First-principles data

Compound; Space group; Theory; Result
Ag3In3GaSb; Pm, No. 6; DFT-r2SCAN; "cell volume (Z = 1) 183.7 Å³; volume per atom 22.96 Å³"
BaSrZn4O6; C2/m, No. 12; PET-OMat-S (machine-learned potential); "conventional cell volume 361.3 Å³; number of formula units Z 2"
stannite-type Cu2HgSnTe4; -; HSEsol; "conventional cell volume 468.5 Å³; number of atoms in the cell 16"
RbTl2InBr4; P2/m; DFT-PBEsol; "volume of the conventional unit cell 289.1 Å³; number of atoms in the cell 8"
HfZrN2; P-6m2; RPBE; "cell volume V 48.44 Å³; number of formula units Z 1"
ScTi2Fe9; R-3m, No. 166; DFT-r2SCAN; "cell volume V (hexagonal axes) 485.6 Å³; number of atoms in the cell 36; volume per atom 13.49 Å³"
AuVS2; R3m, No. 160; DFT-r2SCAN; unit cell volume (hexagonal axes, Z = 9) 659.9 Å³
InB4P3As2; Imm2; DFT-r2SCAN; "volume of the conventional unit cell 295.3 Å³; number of atoms in the cell 20; volume per atom 14.76 Å³"
Ba2LaTaO6; R-3, No. 148; revTPSS; cell volume (hexagonal axes, 30 atoms) 486.5 Å³
AuICl2; P3121, No. 152; r2SCAN+D4; unit cell volume (Z = 3) 411.7 Å³
Ca2GaTcO6; P21/c, No. 14; DFT-r2SCAN; "unit cell volume 223.6 Å³; number of atoms in the cell 20; volume per atom 11.18 Å³"
Pb2TeBr2; R-3m; DFT (LDA); "conventional cell volume (hexagonal axes, Z = 3) 487.7 Å³; volume per atom 32.52 Å³"
2H-gallium monoarsenide; -; GFN1-xTB (tight binding); "volume of the unit cell 96.34 Å³; number of formula units Z 2"
ScHf3W2C6; P3m1, No. 156; DFT-r2SCAN; unit cell volume (Z = 1) 139.1 Å³
BiSbSeTe2; R3m; PBE+D3(BJ); "unit cell volume (hexagonal axes) 460.3 Å³; number of formula units Z 3; volume per atom 30.69 Å³"
Nb2CSe2; R-3m, No. 166; r2SCAN+D3(BJ)+SOC; "unit cell volume (hexagonal axes) 259.8 Å³; number of atoms in the cell 15; volume per atom 17.32 Å³"
In2S (diindium sulfide); R-3m, No. 166; PET-MAD-S 1.6 (machine-learned potential); "cell volume (hexagonal axes) 466.3 Å³; number of formula units Z 6"
Nd2SmGa5O12; I41/acd, No. 142; DFT-r2SCAN; "cell volume V (160 atoms) 1957 Å³; volume per atom 12.23 Å³"
Mn3Al2Si3O12; Ia-3d, No. 230; vdW-DF-cx; "volume of the conventional unit cell 1576 Å³; number of atoms in the cell 160"
NbMoO5(OH); P1; DFT-r2SCAN; "cell volume 110.4 Å³; number of atoms in the cell 9"
BaCuScTe3; Cmcm; DFT-PBE; cell volume (Z = 4) 713.3 Å³
BaHf(BO3)2; R-3, No. 148; DFT-r2SCAN; unit cell volume (hexagonal axes, 30 atoms) 390.9 Å³
Fe9Al2Pt; P-3m1, No. 164; PET-OMat-S (machine-learned potential); "unit cell volume 148.9 Å³; number of formula units Z 1"
AuSbO4; C2/c, No. 15; rVV10; volume of the unit cell (Z = 4) 408.5 Å³